Calculated properties

AMSET without the carriers' screening of phonons (r²SCAN's bands fitted to HSE06's, with spin-orbit coupling) gives Cd2Se3Zn [Cmc2_1] (temperature: 900, bands: hse06, carriers: electrons, doping: 19) a Seebeck coefficient calculated with AMSET at 900 K and an electron concentration of 10¹⁹ cm⁻³ of -189 uV/K, an n-type PF_max at 900 K calculated with AMSET of 4.8 μW/(cm K²), a maximum n-type power factor along the best axis at 900 K (AMSET) of 5.1 μW/(cm K²), an AMSET peak σS² along the most favourable axis divided by σS² along the least favourable axis at equal n-type doping and 900 K of 1.1 and a peak n-type ZT at 900 K with an assumed lattice thermal conductivity of 0.33.
AMSET without the carriers' screening of phonons (r²SCAN's bands fitted to HSE06's, with spin-orbit coupling) predicts that ZrS2 (zirconium disulfide) [P-3m1] has a Seebeck coefficient calculated with AMSET at 900 K and an electron concentration of 10¹⁹ cm⁻³ of -542 uV/K, an electron mobility μ_e at 900 K along the second-highest-mobility axis (AMSET) of 8 cm2/V·s and a Fröhlich scattering rate for electrons in the pristine material at 900 K of 398.5 per ps.